alpha-hafnium(IV) fluoride
functional: r2SCAN meta-GGA
elastic constant (C16): 10.0 GPa

potassium tetrachloroplatinate(II) (K2PtCl4) (P4/mmm)
functional: r2SCAN+rVV10
elastic constant (C11): 37.2 GPa
elastic constant (C12): 7.4 GPa
elastic constant (C13): 10.1 GPa
elastic constant (C33): 28.4 GPa
elastic constant (C44): 10.0 GPa
elastic constant (C66): 7.7 GPa

Ga<sub>2</sub>SeS<sub>2</sub> (Cc, #9)
functional: r2SCAN meta-GGA
elastic constant (C44): 25.5 GPa
elastic constant (C55): 22.9 GPa
elastic constant (C66): 25.6 GPa
elastic constant (C15): -4.3 GPa
elastic constant (C25): 0.5 GPa
elastic constant (C35): -6.3 GPa

SrN<sub>2</sub> (strontium pernitride) (I4/mmm, #139)
functional: r2SCAN meta-GGA
elastic constant (C11): 120 GPa
elastic constant (C12): 52.9 GPa
elastic constant (C13): 17.5 GPa
elastic constant (C33): 283 GPa
elastic constant (C44): 17.0 GPa
elastic constant (C66): 57.2 GPa

Zr<sub>3</sub>RhPdAuZn<sub>3</sub> (P-6, #174)
functional: r2SCAN meta-GGA
elastic constant (C11): 216 GPa
elastic constant (C12): 111 GPa
elastic constant (C13): 116 GPa
elastic constant (C33): 163 GPa
elastic constant (C44): 61.1 GPa

nickel iridium silicide (Ni<sub>3</sub>IrSi<sub>2</sub>) (Pmc2<sub>1</sub>, #26)
functional: r2SCAN meta-GGA
elastic constant (C44): 63.4 GPa
elastic constant (C55): 126 GPa
elastic constant (C66): 77.5 GPa

NiWO<sub>4</sub> (nickel(II) tungstate) (C2/m, #12)
functional: r2SCAN+U
elastic constant (C44): 46.1 GPa
elastic constant (C55): 52.7 GPa
elastic constant (C66): 79.7 GPa
elastic constant (C15): -2.5 GPa
elastic constant (C25): 4.8 GPa
elastic constant (C35): -23.1 GPa

cesium platinum bromide (Cs<sub>2</sub>PtBr<sub>4</sub>) (P4/mmm, #123)
functional: r2SCAN+rVV10
elastic constant (C11): 19.6 GPa
elastic constant (C12): 3.8 GPa
elastic constant (C13): 10.0 GPa
elastic constant (C33): 21.4 GPa
elastic constant (C44): 9.3 GPa
elastic constant (C66): 5.6 GPa

BaSr3Au2 (C2/m)
functional: r2SCAN meta-GGA
elastic constant (C11): 27.5 GPa
elastic constant (C12): 18.0 GPa
elastic constant (C13): 13.3 GPa
elastic constant (C22): 36.2 GPa
elastic constant (C23): 13.6 GPa
elastic constant (C33): 26.7 GPa

barium gallium nitride (BaGaN) (Pmma, #51)
functional: r2SCAN+rVV10
elastic constant (C11): 184 GPa
elastic constant (C12): 4.8 GPa
elastic constant (C13): 18.4 GPa
elastic constant (C22): 73.5 GPa
elastic constant (C23): 17.5 GPa
elastic constant (C33): 75.2 GPa

magnesium mercury cadmium sulfide (MgHg<sub>2</sub>CdS<sub>4</sub>) (I-42m, #121)
functional: r2SCAN+rVV10 and r2SCAN
elastic constant (C11): 74.0 GPa
elastic constant (C12): 57.2 GPa
elastic constant (C13): 56.2 GPa
elastic constant (C33): 70.7 GPa
elastic constant (C44): 22.5 GPa
elastic constant (C66): 23.9 GPa

Sr3In2Sn4 (C2/m)
functional: r2SCAN meta-GGA
elastic constant (C11): 49.7 GPa
elastic constant (C12): 38.3 GPa
elastic constant (C13): 20.7 GPa
elastic constant (C22): 81.0 GPa
elastic constant (C23): 16.8 GPa
elastic constant (C33): 70.6 GPa

thallium palladium oxide (TlPd<sub>3</sub>O<sub>4</sub>) (Fm-3m, #225)
functional: r2SCAN meta-GGA
elastic constant (C11): 210 GPa
elastic constant (C12): 137 GPa
elastic constant (C44): 44.6 GPa

strontium manganese nickel germanide (Sr<sub>2</sub>MnNi<sub>3</sub>Ge<sub>4</sub>) (P-4m2, #115)
functional: r2SCAN meta-GGA
elastic constant (C11): 152 GPa
elastic constant (C12): 36.1 GPa
elastic constant (C13): 67.7 GPa
elastic constant (C33): 124 GPa
elastic constant (C44): 59.6 GPa
elastic constant (C66): 33.1 GPa

ordered IrGa<sub>0.5</sub>Al<sub>1.5</sub> (Pmc2<sub>1</sub>, #26)
functional: r2SCAN meta-GGA
elastic constant (C44): 103 GPa
elastic constant (C55): 115 GPa
elastic constant (C66): 106 GPa

Ca-Ni-Ga compound CaNi<sub>2</sub>Ga<sub>3</sub> (Cmcm, #63)
functional: r2SCAN meta-GGA
elastic constant (C44): 63.7 GPa
elastic constant (C55): 49.5 GPa
elastic constant (C66): 36.1 GPa

Ba<sub>2</sub>(O<sub>2</sub>)F<sub>2</sub> (C2/m, #12)
functional: r2SCAN meta-GGA
remark: elastically unstable
elastic constant (C44): 20.0 GPa
elastic constant (C55): 25.2 GPa
elastic constant (C66): 10.0 GPa
elastic constant (C15): 5.7 GPa
elastic constant (C25): -2.8 GPa
elastic constant (C35): 5.6 GPa

BaCo<sub>2</sub>(P<sub>2</sub>O<sub>7</sub>)<sub>2</sub> (P-1, #2)
functional: r2SCAN+U
elastic constant (C45): 0.8 GPa
elastic constant (C46): -1.5 GPa
elastic constant (C56): -0.8 GPa

Sr2Pd (Pnma)
functional: r2SCAN meta-GGA
elastic constant (C11): 41.5 GPa
elastic constant (C12): 25.9 GPa
elastic constant (C13): 19.5 GPa
elastic constant (C22): 33.1 GPa
elastic constant (C23): 28.3 GPa
elastic constant (C33): 45.6 GPa

Mn-Pd-Sn compound Mn<sub>2</sub>Pd<sub>8</sub>Sn (C2/m, #12)
functional: r2SCAN meta-GGA
elastic constant (C11): 244 GPa
elastic constant (C12): 133 GPa
elastic constant (C13): 104 GPa
elastic constant (C22): 204 GPa
elastic constant (C23): 135 GPa
elastic constant (C33): 247 GPa

Sr-Cu-Ag compound Sr<sub>4</sub>Cu<sub>3</sub>Ag (Pmm2, #25)
functional: r2SCAN meta-GGA
elastic constant (C44): 20.2 GPa
elastic constant (C55): 19.7 GPa
elastic constant (C66): 16.4 GPa

Mg-Ag-Zn compound MgAgZn (Imma, #74)
functional: r2SCAN meta-GGA
elastic constant (C11): 141 GPa
elastic constant (C12): 39.0 GPa
elastic constant (C13): 56.6 GPa
elastic constant (C22): 167 GPa
elastic constant (C23): 53.8 GPa
elastic constant (C33): 133 GPa

Bi12O16F5 (P-1)
functional: r2SCAN meta-GGA
elastic constant (C24): 6.9 GPa
elastic constant (C25): -2.4 GPa
elastic constant (C26): -11.7 GPa
elastic constant (C34): 4.8 GPa
elastic constant (C35): -4.2 GPa
elastic constant (C36): -5.7 GPa

SiS (silicon(II) sulfide) (Cmc2<sub>1</sub>, #36)
functional: r2SCAN+rVV10 and r2SCAN
elastic constant (C11): 181 GPa
elastic constant (C12): 15.5 GPa
elastic constant (C13): 2.9 GPa
elastic constant (C22): 26.4 GPa
elastic constant (C23): 7.2 GPa
elastic constant (C33): 101 GPa